We ran r2SCAN on the (100) surface of TaNb2O3 (space group P4/mmm) and found that its surface energy is 1.7 J/m2.

When the (102) surface of VFe4Co (space group P4/mmm) is calculated with r2SCAN, the surface energy is 2.8 J/m2.

When the (01-18) surface of Al2Ti5N3 (space group R-3m) is calculated with r2SCAN, the surface energy is 2.1 J/m2.

We ran r2SCAN on the (10-11) surface of Mg3Cu2Zn2P4 (space group P-3m1) (terminated by Mg over Cu, P and P) and found that its surface energy is 1.0 J/m2.

We ran r2SCAN on the (110) surface of SrCo2Al9 (space group I41/amd) (no spin) and found that its surface energy is 1.2 J/m2.

When the (001) surface of UCrO4 (space group P21/c) (10.7 Å thick film) is calculated with MS-PBEl (remark: doubtful: it includes the strain energy of another functional's geometry), the surface energy is 0.9 J/m2.

When the (13-4) surface of Cd8InAl7Sb8Te8 (space group P1) is calculated with r2SCAN (remark: may be polar), the surface energy is 0.5 J/m2.

We ran SevenNet-l3i5 (machine-learned potential) on the (110) surface of Nb2Ti3C5 (space group C2/m) (8.7 Å thick film) and found that its surface energy is 3.3 J/m2.

When the (311) surface of TaVNi (space group Amm2) (non-spin-polarized) is calculated with r2SCAN, the surface energy is 2.9 J/m2.

We ran HSE06 on the (100) surface of BaNi2Ga2 (space group I4/mmm) (6.2 Å thick film) (remark: doubtful: it includes the strain energy of another functional's geometry) and found that its surface energy is 0.9 J/m2.

When the (100) surface of Hf3SiO8 (space group P-43m) is calculated with r2SCAN, the surface energy is 1.6 J/m2.

We ran r2SCAN on the (100) surface of BaCuSi (space group P213) (terminated by Si over Ba) and found that its surface energy is 0.8 J/m2.

We ran r2SCAN on the (010) surface of Li2In2SiS6 (space group Cc) and found that its surface energy is 0.4 J/m2.

When the (211) surface of SrCd2In (space group Amm2) is calculated with r2SCAN, the surface energy is 0.7 J/m2.

We ran r²SCAN+rVV10 on the (001) surface of CsBaI3 (space group Cmcm) and found that its surface energy is 0.2 J/m2.

We ran LDA on the (010) surface of PtAuAg2 (space group C2/m) (4.2 Å thick film) (remark: doubtful: it includes the strain energy of another functional's geometry) and found that its surface energy is 1.9 J/m2.